Computed values

CdSiP2 chalcopyrite was studied in r2SCAN+rVV10, where its magnetic moment equals 0.00 μB/formula unit. SrSi6N8 (space group Imm2) was studied in r2SCAN meta-GGA, where its total spin moment per formula unit equals 0.00 μB.